formula	symmetry	method	result
NbMoRhPt	Pmmm, #47	r²SCAN	unscreened free-electron (Drude) plasma energy 6.49 eV; minimum unscreened ħω_p over polarizations 6.37 eV; lowest plasmon energy ħω_pl 13.00 eV; percentage of solar radiation absorbed by an opaque slab 35 %; visible light transmittance of a 10 nm film 10 %; hyperbolic spectral bandwidth Δ(ħω) 0.00 eV
CoNiAs	P4/nmm	r²SCAN	E_form -0.2 eV per atom